| Formula | Space group | Functional | Remark | Result |
|---|---|---|---|---|
| CsPd$_{15}$BS$_2$ | P1, triclinic | r2SCAN | - | cell volume (Z = 1) 341.2 Å³ |
| KTlZn$_2$F$_6$ | Fm$\bar{3}$m, cubic | PBEsol | - | cell volume (40 atoms) 544.3 Å³ |
| GeSb$_4$S$_7$ | P$\bar{3}$m1, trigonal | vdW-DF3-opt1 | - | cell volume 278.0 Å³; number of atoms in the cell 12 |
| In$_3$O$_4$ | Fd$\bar{3}$m, cubic | PBE | - | cell volume (56 atoms) 826.9 Å³; volume per atom 14.77 Å³ |
| PbB$_2$GeO$_6$ | R$\bar{3}$, rhombohedral | SevenNet-0 (machine-learned potential) | - | cell volume (hexagonal axes, 30 atoms) 342.5 Å³ |
| Rb$_8$Na$_{16}$Sb$_8$Se$_{31}$S | Cm, monoclinic | HSEsol | - | cell volume 4004 Å³; number of formula units Z 2 |
| strontium nickel molybdate | Fm$\bar{3}$m, cubic | PET-OMat-S (machine-learned potential) | - | cell volume 503.2 Å³; number of atoms in the cell 40 |
| Zn2SbBr | P-4m2 | PBEsol | - | cell volume (Z = 1) 110.3 Å³ |
| AgF$_4$ | Fdd2, orthorhombic | r2SCAN+rVV10 | - | cell volume 515.6 Å³; number of formula units Z 8; volume per atom 12.89 Å³ |
| BiFe$_2$AlO$_6$ | R3, rhombohedral | PET-OMat-S (machine-learned potential) | - | cell volume (hexagonal axes, Z = 3) 343.2 Å³; volume per atom 11.44 Å³ |
| HfTa$_3$Rh$_4$ | Cm, monoclinic | PBEsol | - | cell volume 254.5 Å³; number of atoms in the cell 16 |
| Tl$_4$HfS$_4$ | Cc, monoclinic | PBE | - | cell volume 1174 Å³; number of formula units Z 4 |
| ZnPtS2 | P42/mmc | r2SCAN+rVV10 | - | cell volume (Z = 2) 151.7 Å³ |
| Y3Au2Si3 | Cmcm | r2SCAN | - | cell volume 645.8 Å³; number of atoms in the cell 32 |
| KCu$_2$BN$_2$ | I4/mmm, tetragonal | PET-OMat-S (machine-learned potential) | - | cell volume 146.6 Å³; number of formula units Z 2 |
| Ga$_5$NP$_4$ | I$\bar{4}$, tetragonal | GFN1-xTB (tight binding) | - | cell volume (20 atoms) 407.5 Å³; volume per atom 20.38 Å³ |
| Zr2NbSi2 | P4/mbm | r2SCAN | - | cell volume (10 atoms) 177.5 Å³ |
| lutetium orthotantalate | I4$_1$/a, tetragonal | MACE-MPA-0+D3(BJ) (machine-learned potential) | - | cell volume (Z = 4) 283.3 Å³; volume per atom 11.81 Å³ |
| CsGdP$_4$O$_{12}$ | P2$_1$/c, monoclinic | r2SCAN | - | cell volume (72 atoms) 998.6 Å³; volume per atom 13.87 Å³ |
| Hg$_2$Cd$_3$Se$_5$ | R3m, rhombohedral | r2SCAN | - | cell volume (hexagonal axes) 877.6 Å³; number of formula units Z 3 |
| La$_4$CoNi$_2$ | C2/m, monoclinic | r2SCAN | - | cell volume 363.7 Å³; number of atoms in the cell 14; volume per atom 25.98 Å³ |
| Zn2GaAl8 | C2/m | r2SCAN | - | cell volume (22 atoms) 347.4 Å³ |
| Mg$_2$LaInSi | I4mm, tetragonal | r2SCAN | - | cell volume (Z = 2) 239.4 Å³ |
| RuTeCl | C2/m, monoclinic | r2SCAN+rVV10 | - | cell volume 264.6 Å³; number of formula units Z 4 |
| KCdLuH$_6$ | P3m1, trigonal | r2SCAN | - | cell volume 99.90 Å³; number of atoms in the cell 9 |
| In$_8$P$_7$As | Cm, monoclinic | PET-MAD-S 1.6 (machine-learned potential) | - | cell volume (32 atoms) 833.5 Å³ |
| SnSi$_2$ | I4$_1$/amd, tetragonal | SevenNet-0 (machine-learned potential) | doubtful: it relaxed to a cell whose proportions differ from the given one's by over 8% | cell volume 253.0 Å³; number of formula units Z 4; volume per atom 21.08 Å³ |
| GeSbTe$_3$ | C2/m, monoclinic | PBEsol | - | cell volume 577.2 Å³; number of atoms in the cell 20 |
| alpha-quartz SiO2 | P3221 | PBEsol | - | cell volume 116.1 Å³; number of formula units Z 3; volume per atom 12.90 Å³ |
| LaZnGe | P63/mmc | PBE | - | cell volume 280.7 Å³; number of atoms in the cell 12; volume per atom 23.39 Å³ |
| trititanium aluminide | Pm$\bar{3}$n, cubic | r2SCAN | - | cell volume 134.4 Å³; number of atoms in the cell 8; volume per atom 16.80 Å³ |
| Cu$_3$Co$_4$Ge$_2$ | P$\bar{3}$m1, trigonal | r2SCAN+rVV10 | - | cell volume (Z = 1) 102.0 Å³ |